Compound; Space group; Method; Result
FrCa8Ga9Ta2Si6TeO42; C2; r²SCANh; unit-cell volume (Z = 2) 1740 Å³
ZrCu2Ni2Ga; Imm2; SOGGA; "unit-cell volume 155.0 Å³; number of formula units Z 2; volume per atom 12.92 Å³"
H2P2ZrO6; P-3m1; rVV10; unit-cell volume (11 atoms) 140.8 Å³
trigonal Te; P3121; LDA; "unit-cell volume 93.96 Å³; number of atoms in the cell 3"